Computed values

Calculations on Cs on Cd's site in CsHoCdTe3 in Cmcm (in the growth that favours it most) with r²SCAN+rVV10 with HSE06 band edges yield a defect formation energy ΔH_D,q (q = +1, E_F = E_V) of 2.36 eV and a defect formation energy ΔH_D,q (q = 0, E_F = E_V) of 2.76 eV. With r²SCAN with HSE06 band edges, we obtain for an Al atom occupying a Si lattice site in orthoenstatite MgSiO3 (site 8c at 0.2 0.03 0.84, in the growth that favours it most) a defect formation energy ΔH_D,q (q = +1, E_F = E_V) of 2.50 eV, a defect formation energy ΔH_D,q (q = 0, E_F = E_V) of 1.87 eV and a defect formation energy ΔH_D,q (q = -1, E_F = E_V) of 3.44 eV. Calculations on a Li atom occupying a Sr lattice site in α-SrSiO3 in C2/c, No. 15 (site 8f at 0.09 0.24 0.5, in the growth that favours it most) with r²SCAN with HSE06 band edges (remark: further charges may be stable) yield a defect formation energy ΔH_D,q (q = 0, E_F = E_V) of 2.21 eV and a defect formation energy ΔH_D,q (q = -1, E_F = E_V) of 4.12 eV. With r²SCAN+rVV10 with HSE06 band edges, we obtain for a vacancy on the Bi sublattice in orthorhombic InBiS3 in Pnma, No. 62 (in the growth that favours it most) (remark: further charges may be stable) a defect formation energy ΔH_D,q (q = +3, E_F = E_V) of -0.57 eV, a defect formation energy ΔH_D,q (q = +2, E_F = E_V) of 0.17 eV, a defect formation energy ΔH_D,q (q = +1, E_F = E_V) of 0.49 eV, a defect formation energy ΔH_D,q (q = 0, E_F = E_V) of 2.21 eV, a defect formation energy ΔH_D,q (q = -1, E_F = E_V) of 3.11 eV and a defect formation energy ΔH_D,q (q = -2, E_F = E_V) of 4.69 eV. Calculations on a N atom occupying an O lattice site in monoclinic Tm4O7BCl in P21/c, No. 14 (site 4e at 0.27 0.11 0.96, in the growth that favours it most) with r²SCAN with HSE06 band edges yield a defect formation energy ΔH_D,q (q = +1, E_F = E_V) of 1.23 eV, a defect formation energy ΔH_D,q (q = 0, E_F = E_V) of 2.51 eV and a defect formation energy ΔH_D,q (q = -1, E_F = E_V) of 4.93 eV. Calculations on O vacancy in Ra2In2O5 in Ima2 (site 8c at 0.01 0.75 0.25, in the growth that favours it most) with r²SCAN with HSE06 band edges (remark: further charges may be stable) yield a defect formation energy ΔH_D,q (q = +2, E_F = E_V) of -2.88 eV, a defect formation energy ΔH_D,q (q = +1, E_F = E_V) of -1.05 eV and a defect formation energy ΔH_D,q (q = 0, E_F = E_V) of 0.83 eV. With r²SCAN with HSE06 band edges, we obtain for a Te atom occupying a Sb lattice site in monoclinic La3SbO3 in C2/m, No. 12 (in the growth that favours it most) a defect formation energy ΔH_D,q (q = +1, E_F = E_V) of -0.10 eV, a defect formation energy ΔH_D,q (q = 0, E_F = E_V) of 0.53 eV and a defect formation energy ΔH_D,q (q = -1, E_F = E_V) of 1.41 eV. Calculations on a Pm atom occupying a Dy lattice site in A-type Dy2O3 (in the growth that favours it most) with r²SCAN with HSE06 band edges (remark: further charges may be stable) yield a defect formation energy ΔH_D,q (q = 0, E_F = E_V) of 0.21 eV.